formula	symmetry	system	observed	theory	result
rhombohedral Al2SrP2	R-3m	-	-	PBEsol	lowest optical phonon frequency at Γ (imaginary shown as negative) 115.7 cm-1
CuNi2IrO6	R3	-	-	r²SCAN+U	average on-site IFC (Cu) 175 N/m; average on-site IFC (Ni) 225 N/m; average on-site IFC (Ir) 625 N/m; average on-site IFC (O) 200 N/m
orthorhombic Zn2BeSe3	Imm2	-	-	PBEsol	theoretical band-gap energy 1.9 eV
orthorhombic AuRhTa12Sb2	Pmm2	+0.8% biaxial strain in the (001) plane	-	HSE06	D(E) averaged from about 0.4 eV below to about 0.4 eV above EF 0.582 states/eV per atom; E_strain 3.321 meV atom⁻¹; average of the two in-plane principal stresses (tension taken as positive) 3.623 GPa
manganotapiolite (manganese tantalate)	-	-	-	r²SCAN+U	rms vibrational amplitude of manganese in the c direction at 298 K 0.066 angstrom; √⟨u_⊥c²⟩ of Mn at 298 K 0.084 angstrom; rms vibrational amplitude of tantalum in the c direction at 298 K 0.059 angstrom; √⟨u_⊥c²⟩ of Ta at 298 K 0.071 angstrom; rms vibrational amplitude of oxygen in the c direction at 298 K 0.072 angstrom; √⟨u_⊥c²⟩ of O at 298 K 0.079 angstrom
rhombohedral Al3Ba3As5	R-3c	-	density = 4.499 g/cm³ (rhombohedral, 200 K, from X-ray cell)	r²SCAN+rVV10	E above hull 0.0 meV atom⁻¹; cohesion energy 4.11 eV/atom; density ρ 4.50 g/cm^3
tetragonal ScYSbAsO8	I-4m2	-	-	PBEsol	volume 13 Å³ per atom
Ta2VAu2	I4/mmm	-	-	r2SCAN	CIELAB lightness L* 77; CIELAB a* 0.00; CIE 1976 b* coordinate -2; chroma C* 2
monoclinic strontium gallate	P2_1	-	-	r²SCAN+D3(BJ)	E_form -2.5 eV/atom
amorphous Sb19Ge15Te66	-	-	-	a learned potential	density ρ 5.739 g/cm^3; number density (ρN) 29.230 atoms/nm³; mean coordination number 2.922
orthorhombic GaSc3B4	Pmmm	-	-	r2SCAN	imaginary dielectric function ε2 (interband only) at 0.5 eV 43; imaginary dielectric function ε2 (interband only) at 0.75 eV 25; imaginary dielectric function ε2 (interband only) at 1 eV 21; imaginary dielectric function ε2 (interband only) at 1.25 eV 20; imaginary dielectric function ε2 (interband only) at 1.5 eV 15; imaginary dielectric function ε2 (interband only) at 2 eV 11
monoclinic Hg2CeCs2S5	P2/c	-	-	r²SCAN+rVV10	net magnetization 0.0 μB/atom